Computed values

MgPd5Pt2 [Pbam, no. 55]; r2SCAN; density of states at the Fermi level 1.21 per eV per atom
full-Heusler CrCo2Al; HSE06; lowest optical phonon frequency at Γ (imaginary shown as negative) 246.7 cm^-1
Cs2Pu3Se6 [C2/m, no. 12]; r2SCAN+rVV10; volume 35.8 Å3/atom
Ca5GaAl4Si5 [P-6m2, no. 187]; r2SCAN; L* (CIELAB colour) 69; a* (CIELAB colour) -2; CIE 1976 b* coordinate -4; chroma C* 5